Calculated properties

Pt₃W₂MoNb₆ (Immm) by r2SCAN (remark: doubtful: the cell and its end members may not have kept one structure) -> energy of mixing from Nb2MoPt and Nb2WPt in the Fm-3m structure -2.128 meV/atom